With DFT-LDA, we obtain for Ga2Al2Te5S [#8] (remark: doubtful: this method may have relaxed the cell to another structure than the given one) a mixing energy relative to GaAlS3 and GaAlTe3 in the Cmc21 structure of 36.30 meV atom⁻¹.